Simulation summary

LaNiO3 (Pnma, orthorhombic) was studied in DFT-HSE06, where its magnitude of the largest Ni magnetic moment within atomic spheres equals 1.19 Bohr magnetons.
LaRuAl4Ge2 (P4/mmm, tetragonal) was studied in DFT-r2SCAN, where its D(EF) equals 0.28 per eV per atom.
Sc2Mn12P7 (P-6) was studied in DFT-r2SCAN, where its atomic volume equals 13.1 Å³ per atom.
Sc2MgAu3 (P4/mmm, tetragonal) was studied in DFT-r2SCAN, where its mean Bader atomic volume of scandium equals 10.8 Å^3, its mean Bader atomic volume of magnesium equals 6.1 Å^3 and its mean Bader atomic volume of gold equals 28.5 Å^3.